{"compound": "calcium polonide (CaPo)", "space_group": "F4̄3m, #216", "method": "DFT (r2SCAN)", "density [g/cm³]": 4.34, "energy above competing phases [meV/atom]": 271, "cohesive energy [eV/atom]": 3.50, "observed": "CaPo (halite type, Fm-3m): density 6.04 g/cm³"}